Calculated properties

Ir2Ce in Fd-3m
functional: DFT-r2SCAN
remark: has imaginary modes
most imaginary phonon frequency: -13 cm-1
highest phonon frequency: 217 cm-1

AgTlF4 in Cmmm
functional: r2SCAN shifted to the HSE06 gap
refractive index at 589 nm (along a): 2.21
refractive index at 589 nm (along b): 1.97
refractive index at 589 nm (along c): 1.95

Pd3Ni3Co2Fe2 in Pc, 2:2 superlattice
functional: DFT-r2SCAN
remark: doubtful: it includes the strain energy of another functional's geometry
formation energy: 0.0 eV per atom

rhombohedral MgAl2Se4(0001) covered by monoclinic ScAl3N4(010) [wurtzite (11-20)]
functional: r2SCAN+rVV10 with HSE06 band edges
valence offset (film less substrate): -0.59 eV
conduction offset (film less substrate): 2.50 eV

Pnma CaSnO3(001) on Pnma Sb2Se3(100)
functional: r2SCAN+rVV10 with HSE06 band edges
valence offset (film less substrate): -2.75 eV
conduction offset (film less substrate): 0.12 eV

GaAg2BO4 in I-4, oxygen self-interstitial
functional: r2SCAN with HSE06 band edges
remark: further charges may be stable
relaxation energy (hole capture at charge -1): 0.41 eV

Ga10PdLa2 in I4/mmm
functional: DFT-r2SCAN
field gradient Vzz (La): 3.03 ×10²¹ V/m²
field gradient's asymmetry (La): 0.00
quadrupole coupling size (La): 15.1 MHz
highest NQR line (La): 3.24 MHz
field gradient Vzz (Pd): 0.63 ×10²¹ V/m²
field gradient's asymmetry (Pd): 0.00

SnIrCoMn in F-43m
functional: DFT-r2SCAN
colour CIELAB (L*): 72
colour CIELAB (a*): -4
colour CIELAB (b*): -4
colour CIELAB (C*): 6